Computed values

CdMgSc₂ (P4/mmm) (on the lattice of MgSc2In) was studied in HSE06 hybrid DFT, where its D(E) averaged from about 0.2 eV below to about 0.2 eV above E_F equals 0.570 states/eV per atom and its Fermi-surface average of v_F equals 5.238 10⁵ m/s.
Within r2SCAN meta-GGA, F₆HgNaTl (P4₂nm) is found to have a formation enthalpy of -2.09 eV/atom.